Y3Mg3Cu2Zn (P-62m)
functional: r2SCAN
elastic constant (C11): 88.2 GPa
elastic constant (C12): 39.8 GPa
elastic constant (C13): 54.5 GPa
elastic constant (C33): 77.7 GPa
elastic constant (C44): 44.5 GPa